First-principles data

Calculations on tetragonal WRuPtNi (I-4m2) with PBEsol yield a cell volume (Z = 2) of 108.6 Å³.
With PBEsol, we obtain for Ir4Hg3Si (I4/mmm) a volume of the conventional unit cell (Z = 2) of 252.7 Å³.
Calculations on cubic Zr3ZnC (Pm-3m) with HSE06 yield a cell volume V of 91.13 Å³, a number of formula units Z of 1 and a volume per atom of 18.23 Å³.
With PBE+D3(BJ), we obtain for silver a unit-cell volume (4 atoms) of 67.39 Å³.
With r2SCAN0, we obtain for monoclinic GeSi7As6 (C2/m) a unit cell volume of 1348 Å³ and a number of atoms in the cell of 56.
Calculations on rhombohedral NbW (R-3m) with PBEsol yield a unit cell volume (hexagonal axes, 6 atoms) of 101.7 Å³.
Calculations on cubic Yb3PbC (Pm-3m) with SevenNet-0 (machine-learned potential) yield a unit cell volume of 125.6 Å³, a number of atoms in the cell of 5 and a volume per atom of 25.11 Å³.
Calculations on gallium antimonide with HSE06 yield a unit cell volume (8 atoms) of 231.4 Å³.
With r2SCAN, we obtain for monoclinic cadmium sulfite (P21/c) a cell volume (20 atoms) of 277.6 Å³.
With PET-OMAD-S+D3(BJ) (machine-learned potential), we obtain for luzonite-type In3GaAs4 (P-43m) a unit cell volume of 207.8 Å³ and a number of formula units Z of 1.
With r2SCAN, we obtain for monoclinic K2(BF4)F2 (Cm) a volume of the conventional unit cell (Z = 2) of 262.3 Å³ and a volume per atom of 14.57 Å³.
With r2SCAN+rVV10, we obtain for AgPbF3 (R3c) a unit-cell volume (hexagonal axes, Z = 6) of 463.2 Å³.
Calculations on monoclinic Hf5ZrC2 (C2/m) with HSE06 yield a cell volume (16 atoms) of 296.2 Å³.
Calculations on hexagonal Er3CuAl3Ge2 (P-62m) with r2SCAN yield a cell volume V of 170.8 Å³ and a number of formula units Z of 1.
Calculations on AlPGeS (P3m1) with LDA yield a cell volume V of 84.20 Å³ and a number of atoms in the cell of 4.
With r2SCAN, we obtain for rhombohedral Ta2Re3 (R-3m) a cell volume (hexagonal axes, 15 atoms) of 238.6 Å³.